First-principles data

According to r²SCAN with HSE06 band edges, Cr on Zn's site in Zn2TeS (Cm) (site 2a at 0 0 0) has an E(+1/0) - E_VBM of 0.31 eV, an E_CBM - E(+1/0) of 1.79 eV, an E(0/-1) - E_VBM of 1.50 eV and an E_CBM - E(0/-1) of 0.60 eV.
At the HSE06 level, an In(Mg) center in SnIn₂MgAs₄ (#121) shows an E(+1/0) - E_VBM of 0.92 eV and an E_CBM - E(+1/0) of 0.00 eV.
At the HSE06 level, a Bi(In) center in indium gallium zinc oxide (ZnInGaO₄) (#160) (remark: further charges may be stable) shows an E(+2/+1) - E_VBM of 1.46 eV, an E_CBM - E(+2/+1) of 1.57 eV, an E(+1/0) - E_VBM of 1.53 eV and an E_CBM - E(+1/0) of 1.50 eV.
At the HSE06 level, a Sn(Bi) center in BiGaPt₂Zr₂ (#122) shows an E(0/-1) - E_VBM of 0.04 eV and an E_CBM - E(0/-1) of 1.21 eV.
According to r²SCAN+rVV10 with HSE06 band edges, a V(Cd) center in ZnCd₇Te₈ (#216) (crystallographic site 4a located at 0, 0, 0) (remark: further charges may be stable) has an E(+2/0) - E_VBM of 0.08 eV, an E_CBM - E(+2/0) of 1.53 eV, an E(0/-2) - E_VBM of 0.38 eV and an E_CBM - E(0/-2) of 1.22 eV.
According to HSE06, the Al(In)-Mo(In) complex in bixbyite indium(III) oxide (#206) has an E(+3/+2) - E_VBM of 1.68 eV, an E_CBM - E(+3/+2) of 0.93 eV, an E(+2/+1) - E_VBM of 2.43 eV and an E_CBM - E(+2/+1) of 0.18 eV.
According to HSE06, a Fᵢ center in RhSF (#156) has an E(+1/-1) - E_VBM of 1.31 eV and an E_CBM - E(+1/-1) of 0.73 eV.
According to PBE0, the La(Zr)-Si(Hf) complex in HZO (HfZrO₄) (#7) (chemically ordered alloy) (remark: the host may rearrange around La_Zr–Si_Hf(+1); the host may rearrange around La_Zr–Si_Hf(+2)) has an E(+2/+1) - E_VBM of 0.80 eV.
At the r²SCAN with HSE06 band edges level, a Hᵢ center in Ga₂Y₄O₉ (#14) shows an E(+1/-1) - E_VBM of 3.45 eV and an E_CBM - E(+1/-1) of 1.89 eV.
According to DD-RSH-CAM, a K(Ba) center in WSrBa₂O₆ (#148) (remark: further charges may be stable) has an E(+1/-1) - E_VBM of 2.05 eV and an E_CBM - E(+1/-1) of 3.69 eV.
At the HSE06 level, a Sc(Mg) center in magnesium scandium sulfide (MgSc₂S₄) (#227) shows an E(+1/0) - E_VBM of 2.59 eV and an E_CBM - E(+1/0) of 0.04 eV.
At the HSE06 level, the Ge(Si)-In(Si) complex in c-silicon (remark: Ge_Si–In_Si(0) may not be converged) shows an E(0/-1) - E_VBM of 0.22 eV and an E_CBM - E(0/-1) of 0.93 eV.